Within r²SCAN+rVV10, Cu3Pt2Lu(21-30) surface in P6/mmm is found to have a γ_surf of 2.01 J/m².